[r2SCAN] Mo3GaC2 (space group Pmm2): cell volume V = 72.78 Å³, number of atoms in the cell = 6
[r2SCAN] Pb2CuO3 (space group Immm): unit cell volume = 181.0 Å³, number of formula units Z = 2
[r2SCAN+rVV10] K3CeDy3S8 (space group R-3m): unit-cell volume (hexagonal axes, 45 atoms) = 1225 Å³
[SevenNet-l3i5+D3(BJ) (machine-learned potential)] Ba2LuSbO6 (space group Fm-3m): unit cell volume (Z = 4) = 587.7 Å³, volume per atom = 14.69 Å³
[EAM (force field)] WTa2 (space group P-1): unit cell volume = 103.0 Å³, number of formula units Z = 2
[PET-OMat-S (machine-learned potential)] BaSb2O6 (space group P-31m): unit cell volume = 147.7 Å³, number of atoms in the cell = 9
[LDA] Cr2F5 (space group C2/c): unit cell volume (Z = 4) = 328.2 Å³
[r2SCAN+U] LiMg7V15PO32 (space group P1): cell volume = 589.7 Å³, number of formula units Z = 1
[PET-OMat-S (machine-learned potential)] BaPt3 (space group R-3m): volume of the conventional unit cell (hexagonal axes) = 303.9 Å³, number of atoms in the cell = 12
[r2SCAN] SrCuSi (space group Immm): unit-cell volume (12 atoms) = 271.9 Å³
[r2SCANh] Cs2TeO4 (space group Pnma): unit cell volume (28 atoms) = 665.6 Å³
[LDA] BaPdSn2 (space group R-3m): unit-cell volume (hexagonal axes) = 322.2 Å³, number of formula units Z = 3